Pm-3m SrMg(100) on Fm-3m LiI(100); r²SCAN+rVV10 (remark: this method failed a lab check: work of separation); ideal work of separation (W_sep): 0.27 J/m^2
PdCu4 [C2/m], neutral point defect B(i), simulation box of 30 atoms; HSE06; density of states within about 0.4 eV of the Fermi energy: 0.242 states/eV per atom